Computed values

Compound  Space group  Functional  Mass density [g/cm³]  Decomposition energy (negative if stable) [meV/atom]  Cohesive energy [eV/atom]
Mn2 Se3  P6_3/mmc  DFT-r2SCAN  5.32  61  3.53